YAl0.25Lu0.75O3/Sr0.5Pb0.5TiO3 heterostructure on NdScO3(001); a dielectric-dependent hybrid+SOC (remark: this method failed a lab check: barrier for electrons); conduction band offset (Sr0.5Pb0.5TiO3 relative to YAl0.25Lu0.75O3) -2.980 eV